Calculated properties

LiBiSe₂ (Fd3̄m, #227) was studied in HSE06, where its calculated direct gap E_g^dir equals 2.25 eV.
Within r2SCAN, MgHfN₂ (I4₁/amd, #141) is found to have a calculated direct gap E_g^dir of 1.19 eV.
Within HSE06, La₂OSeF₂ (R3̄m, #166) is found to have a calculated direct gap E_g^dir of 3.98 eV, a ρ of 6.16 g cm⁻³ and a formation energy ΔE_cp relative to the most competing phases of 22 meV atom⁻¹.
Within HSE06, YZnInTe₃ (Cmcm, #63) is found to have a calculated direct gap E_g^dir of 1.57 eV.
Within PBE0, YbBrF (P4/nmm, #129) is found to have a calculated direct gap E_g^dir of 3.61 eV, a ρ of 6.78 g cm⁻³ and a formation energy ΔE_cp relative to the most competing phases of -23 meV atom⁻¹.
Within HSE06, LiZnVO₄ (Cmcm, #63) is found to have a calculated direct gap E_g^dir of 4.64 eV.
Within HSE06, PbHgF₃ (C2/m, #12) is found to have a calculated direct gap E_g^dir of 3.97 eV, a ρ of 8.55 g cm⁻³ and a formation energy ΔE_cp relative to the most competing phases of 51 meV atom⁻¹.
Within HSE06, Pb₂Ti₃O₈ (C2/m, #12) is found to have a calculated direct gap E_g^dir of 3.00 eV.
Al₂Se₃ (Cc, #9) was studied in r²SCAN+rVV10, where its calculated direct gap E_g^dir equals 2.54 eV. As measured, Al2Se3 (Cc) has a band gap of 3.1 eV (α, monoclinic).
CaGeN₂ (I4̄2d, #122) was studied in HSE06, where its calculated direct gap E_g^dir equals 4.03 eV.
Within HSE06, BaHgAsH (R3m, #160) is found to have a calculated direct gap E_g^dir of 1.96 eV, a ρ of 4.54 g cm⁻³ and a formation energy ΔE_cp relative to the most competing phases of 265 meV atom⁻¹.
Sr₄Lu₆O₁₃ (P2₁/m, #11) was studied in r²SCANh, where its calculated direct gap E_g^dir equals 4.17 eV, its ρ equals 7.92 g cm⁻³ and its formation energy ΔE_cp relative to the most competing phases equals 53 meV atom⁻¹.
Within r2SCAN, Na₂Mn₈O₉ (I4̄m2, #119) is found to have a calculated direct gap E_g^dir of 0.55 eV.
HfTiN₂Cl₂ (P2₁/m, #11) was studied in HSE06, where its calculated direct gap E_g^dir equals 2.07 eV.
Ba₂CdWO₆ (I4/m, #87) was studied in HSE06, where its calculated direct gap E_g^dir equals 4.84 eV, its calculated band gap with SOC equals 4.59 eV, its ρ equals 7.61 g cm⁻³ and its formation energy ΔE_cp relative to the most competing phases equals -29 meV atom⁻¹.
Within r2SCAN, Be₄UN₄ (I4/m, #87) is found to have a calculated direct gap E_g^dir of 0.64 eV.
Within r²SCAN+U, KBaFeO₃ (Cmce, #64) is found to have a calculated direct gap E_g^dir of 3.40 eV.
Within HSE06, RbYO₂ (P6₃/mmc, #194) is found to have a calculated direct gap E_g^dir of 5.42 eV, a ρ of 5.03 g cm⁻³ and a formation energy ΔE_cp relative to the most competing phases of -97 meV atom⁻¹.
Na3LaAs2 (P-3m1) was studied in HSE06, where its calculated direct gap E_g^dir equals 2.04 eV.
Within HSE06, CrThSe3 (Pnma) is found to have a calculated direct gap E_g^dir of 1.82 eV.
Within PBE, Li₂FeSiO₄ (Pmn2₁, #31) is found to have a calculated direct gap E_g^dir of 0.39 eV.
Within r2SCAN, RbFeMo2O8 (P-3) is found to have a calculated direct gap E_g^dir of 2.19 eV.
Bi₂Ga₂Se₅ (P3̄m1, #164) was studied in r²SCAN+D4, where its calculated direct gap E_g^dir equals 0.55 eV.
LiGdS2 (R-3m) was studied in r2SCAN, where its calculated direct gap E_g^dir equals 2.34 eV.
Within r²SCAN+rVV10, PbI₂ (Fm3̄m, #225) is found to have a calculated direct gap E_g^dir of 2.39 eV. In the lab, PbI2 (P-3m1) shows a band gap of 2.3 eV.
BaPt(BO3)2 (R-3) was studied in HSE06, where its calculated direct gap E_g^dir equals 4.16 eV.
NaCoF₄ (P2₁/c, #14) was studied in r2SCAN, where its calculated direct gap E_g^dir equals 1.37 eV.
Within r²SCAN+U, Ba₇Mo₂Tc₄O₂₁ (R3̄m, #166) is found to have a calculated direct gap E_g^dir of 1.16 eV.
YAuTe2 (P3m1) was studied in HSE06, where its calculated direct gap E_g^dir equals 1.07 eV.
Sr4GeP4 (P-43n) was studied in HSE06, where its calculated direct gap E_g^dir equals 1.74 eV.
Within r2SCAN, Sn(SeO₃)₂ (Pa3̄, #205) is found to have a calculated direct gap E_g^dir of 3.84 eV.
BaLaCrTcO₆ (F4̄3m, #216) was studied in r2SCAN, where its calculated direct gap E_g^dir equals 2.02 eV.